Simulation summary

Sr2LaTaO6 (R-3) was studied in r²SCAN, where its cell volume (hexagonal axes, Z = 3) equals 458.3 Å³. MgGa2SnN4 (Pmm2) was studied in PBEsol, where its volume of the conventional unit cell equals 101.3 Å³ and its number of atoms in the cell equals 8. Sn2ZrO4 (P42/mbc) was studied in r2SCAN+D3(BJ)-ATM, where its volume of the conventional unit cell (28 atoms) equals 482.6 Å³. Within r²SCAN, AuIn (Pm) is found to have a cell volume of 217.0 Å³ and a number of atoms in the cell of 10. B2 ErAu was studied in r2SCAN+D3, where its volume of the conventional unit cell (Z = 1) equals 43.46 Å³. Within r2SCAN-L, Ta3Pd2 (I4/mmm) is found to have a unit-cell volume of 169.2 Å³ and a number of formula units Z of 2. Within PBEsol+D3, demicheleite-(I) (BiSI) is found to have a volume of the conventional unit cell (Z = 4) of 346.0 Å³ and a volume per atom of 28.83 Å³. t-HfO2 was studied in LDA, where its cell volume (6 atoms) equals 63.52 Å³. Ni5Cu8Te2 (Amm2) was studied in r²SCAN, where its unit cell volume (30 atoms) equals 392.7 Å³. Within r²SCAN, In3AlAs4 (P3m1) is found to have a cell volume of 216.1 Å³, a number of formula units Z of 1 and a volume per atom of 27.02 Å³. Cs2LiTlCl6 (Fm-3m) was studied in PET-MAD-S 1.6 (machine-learned potential), where its conventional cell volume (40 atoms) equals 1131 Å³. Ba2Sr3Ca9 (Immm) was studied in r²SCAN, where its cell volume V equals 1420 Å³ and its number of formula units Z equals 2.